DFT results

| formula | symmetry | functional | result |
|---|---|---|---|
| LiYBe2H8 | P-3m1 | DFT-r2SCAN | hole mass (in the ab plane) 0.95 m_e; hole mass (along c) 1.4 m_e |
| Na2CaPbCl8 | P2/m | r2SCAN+rVV10 | hole mass (at 16° from the normal to the bc plane) 5.9 m_e; hole mass (at 16° from c) 10 m_e; hole mass (along b) 48 m_e |
| triclinic C12H22N4O10 | No. 2 | r2SCAN+rVV10 | hole mass (at 2° from b) 1.6 m_e |
| tetragonal BiCu2O4 | No. 88 | DFT-r2SCAN | hole mass (in the ab plane) 4.0 m_e; hole mass (along c) 1.8 m_e |
| triclinic Sr4PtZr3O12 | No. 2 | DFT-r2SCAN | hole mass (at 11° from [110]) 1.6 m_e; hole mass (at 11° from [1−10]) 1.6 m_e |
| monoclinic CuCrZrS4 | No. 10 | DFT-r2SCAN | hole mass (at 3° from [101]) 0.13 m_e; hole mass (at 5° from [10−1]) 1.0 m_e; hole mass (along b) 1.0 m_e |
| tetragonal SrBiS2F | No. 129 | r2SCAN+rVV10 | hole mass (in the ab plane) 0.17 m_e; hole mass (along c) 16 m_e |
| orthorhombic NaAuThTe3 | No. 63 | r2SCAN+rVV10 | hole mass (along a) 0.23 m_e; hole mass (along c) 1.1 m_e |
| HgOsCl6 | C2/c | r2SCAN+rVV10 | hole mass (along [101]) 0.39 m_e; hole mass (along b) 46 m_e |
| triclinic Li2CaThCl8 | No. 2 | r2SCAN+rVV10 | hole mass (at 16° from b) 3.5 m_e; hole mass (at 17° from the normal to the bc plane) 11 m_e |
| triclinic C28H26N4S4 | No. 2 | r2SCAN+rVV10 | hole mass (at 2° from a) 4.3 m_e; hole mass (at 7° from the normal to the ac plane) 11 m_e |
| KCaP | P4/nmm | r2SCAN+rVV10 | hole mass (in the ab plane) 3.3 m_e; hole mass (along c) 2.9 m_e |